DFT results

## phenacite-type Ge3N4
PET-MAD-S 1.6 (machine-learned potential) results
volume of the unit cell (Z = 2): 172.3 Å³

## monoclinic MgCd3S2Se2 (No. 8)
PET-OMAD-S (machine-learned potential) results
cell volume: 413.6 Å³
number of formula units Z: 2

## monoclinic RhGeP (No. 14)
r2SCAN results
unit cell volume: 188.9 Å³
number of formula units Z: 4

## trigonal ZrSn2Se4Te2 (No. 156)
HSE06+D3(BJ) results
cell volume (9 atoms): 233.2 Å³